Calculated properties

## Nb4CN3 (P3m1)
DFT-r2SCAN results
unit cell volume (8 atoms): 108.9 Å³
volume per atom: 13.61 Å³

## tantalum niobium carbide (Ta3Nb2C5) (I4/mmm)
DFT-r2SCAN results
unit cell volume: 225.4 Å³
number of formula units Z: 2

## MgSn2Ge3O6 (Pmm2)
r²SCAN+rVV10 results
unit cell volume (12 atoms): 183.7 Å³

## AgGeF6 (C2/m)
r²SCAN+rVV10 results
unit cell volume (16 atoms): 215.5 Å³

## cesium yttrium mercury bromide (CsYHgBr6) (P312)
DFT (LDA) results
remark: doubtful: it relaxed to a cell whose proportions differ from the given one's by over 8%
unit cell volume (9 atoms): 325.3 Å³

## Ra2AlSeBr5 (Cc)
r²SCAN+rVV10 results
unit cell volume (36 atoms): 1264 Å³

## hafnium iridium germanide (HfIr3Ge4) (Pm)
PET-OMat-S (machine-learned potential) results
unit cell volume: 136.1 Å³
number of atoms in the cell: 8

## Nd2Mn2O7 (Fd-3m)
DFT-r2SCAN results
unit cell volume (Z = 8): 1046 Å³

## intermetallic BaPt2Au3 (P6/mmm)
DFT-PBEsol results
unit cell volume: 122.2 Å³
number of atoms in the cell: 6

## intermetallic Mo12Pt2AgAl (P2/m)
MACE-MPA-0 (machine-learned potential) results
unit cell volume (Z = 1): 251.9 Å³

## intermetallic Mn2FeGa (P4/mmm)
DFT-PBEsol results
unit cell volume: 46.34 Å³
number of atoms in the cell: 4

## Ba2BiO2(AsO4) (Cmc21)
DFT-r2SCAN results
unit cell volume: 756.4 Å³
number of formula units Z: 4

## AgCu5Sn2 (Pm)
MACE-MPA-0 (machine-learned potential) results
unit cell volume (8 atoms): 122.2 Å³

## intermetallic Ti2Cd (I4/mmm)
DFT-r2SCAN results
unit cell volume (6 atoms): 109.0 Å³

## SbAs3Te6 (P2_1/m)
DFT-r2SCAN results
unit cell volume: 654.4 Å³
number of formula units Z: 2
volume per atom: 32.72 Å³

## Ho2SbO2 (I4/mmm)
DFT-PBEsol results
unit cell volume: 190.3 Å³
number of atoms in the cell: 10

## wurtzite-stannite CZTS
WC results
unit cell volume (Z = 2): 313.6 Å³

## lutetium yttrium nitride (Lu3YN4) (P4/mmm)
DFT-r2SCAN results
unit cell volume: 109.1 Å³
number of formula units Z: 1

## In2GaB2N5 (Cm)
MACE-MPA-0 (machine-learned potential) results
unit cell volume (Z = 2): 206.8 Å³

## MoNi2Zn (P4/mmm)
rMS-RPBEl results
unit cell volume (4 atoms): 49.20 Å³
volume per atom: 12.30 Å³

## LiZnSb (F-43m)
DFT-PBE results
unit cell volume: 262.2 Å³
number of formula units Z: 4

## B7P2AsSb4 (R3m)
PET-MAD-S 1.6 (machine-learned potential) results
unit cell volume (hexagonal axes, 42 atoms): 653.7 Å³

## Hg2WO4 (mercurous tungstate) (C2/c)
r²SCAN+D4 results
unit cell volume: 452.2 Å³
number of formula units Z: 4

## Si4C3Ge (P-43m)
DFT-r2SCAN results
unit cell volume: 101.2 Å³
number of atoms in the cell: 8